DFT results

compound & symmetry & functional & cell volume (hexagonal axes, 24 atoms) [Å³] & volume per atom [Å³] \\
\hline
F6 Li1 P1 & R$\bar{3}$ & optB88-vdW & 241.2 & 10.05 \\